Calculated properties

PBE+D3(BJ) predicts that a sheet of ordered Hf0.5Ti0.5SSe (P2/m) (3-layer slab) has a cleaving energy of 0.49 J/m2. DFT (r2SCAN) gives NaB5C (P4mm) an electronic dielectric constant of 5.49, a frequency of the lowest-lying optic mode at the zone centre of 150 cm⁻¹ and a highest zone-centre vibrational frequency including the LO shift of 1367 cm⁻¹. PBE force theorem predicts that Li3NiMn2O6 (C2) (transition: Néel) has a θCW (magnetic force theorem) of -281 K. hybrid DFT (HSE06) predicts that KTaF6 (Fm-3m) has a calculated direct gap Eg^dir of 8.79 eV. DFT (PBE) gives KAlS2 (I-42d) a ρ of 2.09 g cm⁻³, a decomposition energy (negative if stable) of -72 meV per atom and a cohesion energy of 3.88 eV/atom. DFT (r2SCAN) gives zircon-type ScVO4 a formation energy per atom of -3.14 eV/atom. DFT (PBEsol) predicts that LaRu3B2 (P6/mmm) has a bulk modulus of 230 GPa. hybrid DFT (HSE06) predicts that antifluorite Rb2O (Fm-3m) has a calculated bandgap of 2.78 eV. DFT (PBEsol) predicts that RbAu3Se2 (P-3m1) has a static εr of 11.0. r2SCAN+rVV10 gives BaPt2Sb2 (P4/nmm) a formation energy per atom of -0.89 eV/atom. r2SCAN+rVV10 predicts that SrLaBr5 (P2_1/m) (remark: without LO-TO splitting) has a maximum zone-center phonon frequency (no LO-TO splitting) of 189 cm⁻¹. rigid-ion Morse (force field) gives the (11-20) surface of 2H-CuAlO2 (P63/mmc) (5.7 Å film) a surface energy of 1.34 J/m2.